## MgAl2Te2Se2 [C2], electrons
r2SCAN with spin–orbit coupling results
highest power factor over relaxation time (with a coefficient of at least 100 microvolt per K, 300 K): 2.5 ×10¹⁰ W/(m K² s)
highest power factor over relaxation time (with a coefficient of at least 100 microvolt per K, 600 K): 8.8 ×10¹⁰ W/(m K² s)
highest power factor over relaxation time (with a coefficient of at least 100 microvolt per K, 900 K): 43 ×10¹⁰ W/(m K² s)

## Ca3AlN3 [P21/c], electrons
r2SCAN with spin–orbit coupling results
highest power factor over relaxation time (300 K): 16 ×10¹⁰ W/(m K² s)
highest power factor over relaxation time (600 K): 29 ×10¹⁰ W/(m K² s)
highest power factor over relaxation time (900 K): 36 ×10¹⁰ W/(m K² s)

## ZnCl2 [P42/nmc], holes
r2SCAN with spin–orbit coupling results
highest power factor over relaxation time (300 K): 14 ×10¹⁰ W/(m K² s)
highest power factor over relaxation time (600 K): 35 ×10¹⁰ W/(m K² s)
highest power factor over relaxation time (900 K): 51 ×10¹⁰ W/(m K² s)

## Na2UO4 [Pbam], electrons
HSE06 with spin–orbit coupling results
remark: The electrons are so heavy that they may hop rather than move in bands, which the calculation assumes
highest power factor over relaxation time (300 K): 26 ×10¹⁰ W/(m K² s)
highest power factor over relaxation time (600 K): 26 ×10¹⁰ W/(m K² s)
highest power factor over relaxation time (900 K): 22 ×10¹⁰ W/(m K² s)

## tetragonal Mg₆CdZnO₈ [P4/mmm], electron carriers
HSE06 with spin–orbit coupling results
highest power factor over relaxation time (300 K): 2.4 ×10¹⁰ W/(m K² s)
highest power factor over relaxation time (600 K): 6.6 ×10¹⁰ W/(m K² s)
highest power factor over relaxation time (900 K): 12 ×10¹⁰ W/(m K² s)

## hexagonal SrAs₂O₆ [P6₃/mcm], holes in the valence band
HSE06 with spin–orbit coupling results
highest power factor over relaxation time (300 K): 23 ×10¹⁰ W/(m K² s)
highest power factor over relaxation time (600 K): 32 ×10¹⁰ W/(m K² s)
highest power factor over relaxation time (900 K): 32 ×10¹⁰ W/(m K² s)

## hexagonal SrYSi₄N₇ [P6₃mc], holes in the valence band
HSE06 with spin–orbit coupling results
highest power factor over relaxation time (600 K): 29 ×10¹⁰ W/(m K² s)
highest power factor over relaxation time (900 K): 37 ×10¹⁰ W/(m K² s)

## tetragonal Ba₂Sc₂O₅ [P4/mmm], electron carriers
r2SCAN with spin–orbit coupling results
highest power factor over relaxation time (300 K): 3.5 ×10¹⁰ W/(m K² s)
highest power factor over relaxation time (600 K): 9.6 ×10¹⁰ W/(m K² s)
highest power factor over relaxation time (900 K): 17 ×10¹⁰ W/(m K² s)

## orthorhombic LiGeNbO₅ [Pnma], electron carriers
r2SCAN with spin–orbit coupling results
highest power factor over relaxation time (300 K): 12 ×10¹⁰ W/(m K² s)
highest power factor over relaxation time (600 K): 22 ×10¹⁰ W/(m K² s)
highest power factor over relaxation time (900 K): 27 ×10¹⁰ W/(m K² s)

## CaMg2Sb2 [P-3m1], holes
HSE06 with spin–orbit coupling results
highest power factor over relaxation time (with a coefficient of at least 100 microvolt per K, 300 K): 3.3 ×10¹⁰ W/(m K² s)

## Ag2GaAlO4 [P-3m1], electrons
HSE06 with spin–orbit coupling results
highest power factor over relaxation time (300 K): 3.1 ×10¹⁰ W/(m K² s)
highest power factor over relaxation time (600 K): 8.5 ×10¹⁰ W/(m K² s)
highest power factor over relaxation time (900 K): 15 ×10¹⁰ W/(m K² s)

## tetragonal Sr₂Ca₂Bi₂O [I4/mmm], holes in the valence band
HSE06 with spin–orbit coupling results
highest power factor over relaxation time (300 K): 4.9 ×10¹⁰ W/(m K² s)
highest power factor over relaxation time (600 K): 13 ×10¹⁰ W/(m K² s)
highest power factor over relaxation time (900 K): 20 ×10¹⁰ W/(m K² s)

## Ba2ZrSnO6 [Fm-3m], electrons
r2SCAN with spin–orbit coupling results
highest power factor over relaxation time (300 K): 8.3 ×10¹⁰ W/(m K² s)
highest power factor over relaxation time (600 K): 27 ×10¹⁰ W/(m K² s)
highest power factor over relaxation time (900 K): 53 ×10¹⁰ W/(m K² s)

## Ge3SeS2 [P21/m], holes
HSE06 with spin–orbit coupling results
highest power factor over relaxation time (with a coefficient of at least 100 microvolt per K, 600 K): 13 ×10¹⁰ W/(m K² s)

## antiperovskite Sr₃PbO, electron carriers
HSE06 with spin–orbit coupling results
highest power factor over relaxation time (300 K): 6.3 ×10¹⁰ W/(m K² s)
highest power factor over relaxation time (600 K): 11 ×10¹⁰ W/(m K² s)
highest power factor over relaxation time (900 K): 22 ×10¹⁰ W/(m K² s)

## monoclinic Zn₂Ge₂AsP₃ [C2], electron carriers
r2SCAN with spin–orbit coupling results
highest power factor over relaxation time (300 K): 21 ×10¹⁰ W/(m K² s)
highest power factor over relaxation time (600 K): 70 ×10¹⁰ W/(m K² s)
highest power factor over relaxation time (900 K): 120 ×10¹⁰ W/(m K² s)